## V2BeSi3 (C222_1)
r2SCAN meta-GGA results
crystal density: 4.47 g/cm^3
ΔE vs. competing phases: 128 meV/atom
energy of cohesion: 4.86 eV atom⁻¹
Fermi-level density of states: 0.40 per eV per atom

## AgCd3Zr3F20 (P63/m)
HSE06 hybrid DFT results
calculated minimum direct band gap: 2.85 eV

## PdSO4 (C2/c), Cl on O's site, site 8f at 0.01 0.22 0.09, in the growth that favours it most
r²SCAN with HSE06 band edges results
E_form (E_F at midgap): 2.28 eV

## La2PdSn8 (P4/mmm)
r2SCAN meta-GGA results
N_5d(E_F) of La in states/(eV·La atom): 0.47
N_4f(E_F) of La in states/(eV·La atom): 0.22
N_4d(E_F) of Pd in states/(eV·Pd atom): 0.32
N_5s(E_F) of Sn in states/(eV·Sn atom): 0.11
N_5p(E_F) of Sn in states/(eV·Sn atom): 0.43

## chalcopyrite copper aluminium diselenide, Ir_Al, on 1 of 10 sublattice sites
MACE-MPA-0 (machine-learned potential) results
ΔE_sub: 3.31 eV

## SrPdCu4 (P-6m2)
BLYP results
remark: doubtful: it includes the strain energy of another functional's geometry
ΔE_f: -0.29 eV atom⁻¹

## YbFe4P12 (Im-3)
r2SCAN meta-GGA results
remark: metallic, and in good metals electrons carry most of the heat
Pugh's ductility index (B/G): 1.25
longitudinal sound velocity: 7.74 km/s
transverse acoustic velocity: 4.82 km/s
average speed of sound: 5.31 km/s
Debye temperature θ_D: 660 K
amorphous limit of the lattice thermal conductivity: 1.7 W m⁻¹ K⁻¹

## BaIn (Cmcm)
r2SCAN meta-GGA results
electron-phonon interaction constant λ_el-ph: 0.27
relative contribution of the three lowest phonon branches to λ: 13 %
superconducting transition temperature: 0.00 K
anisotropic T_c: 0.00 K
Sommerfeld constant γ including the electron-phonon factor (1 + λ): 1.6 mJ/(K² mol of formula units)
D(E_F) including both spins: 0.27 per eV per atom

## In2ThSnTe4 (P2/m)
r²SCAN+rVV10 results
ΔE_f: -0.66 eV atom⁻¹

## C8H8CuN10O4 (P2_1/c)
r²SCAN+rVV10 shifted to the HSE06 gap results
long-wavelength refractive index: 1.75
ε_∞: 3.07
n at 589 nm: 1.79
long-wavelength Δn: 0.283
birefringence Δn at 589 nm: 0.307
ν_d: 31

## Pt2CuIn (P4/mmm)
HSE06 hybrid DFT results
calculated band gap: 0.00 eV

## YNi3CuAl (P2/m)
r2SCAN meta-GGA results
⟨q_Bader⟩(Y): 1.71 e
⟨q_Bader⟩(Ni): -0.90 e
⟨q_Bader⟩(Cu): -0.66 e
⟨q_Bader⟩(Al): 1.65 e

## Ba2AuN (R3m)
GGA-PBEsol results
ΔE_f: -0.55 eV atom⁻¹

## C20H36Sn2 (P-1)
r²SCAN+rVV10 results
ΔE_f: -0.07 eV atom⁻¹

## MgAg2Sn (P4/mmm)
optB88-vdW results
density of states within about 0.4 eV of the Fermi energy: 0.305 states/eV per atom

## In2Se3-oct on MoO3
r²SCAN+rVV10 with HSE06 band edges results
remark: unreliable, as it has next to no gap; this method failed a lab check: barrier for holes
VBO (MoO3 − In2Se3-oct): -2.54 eV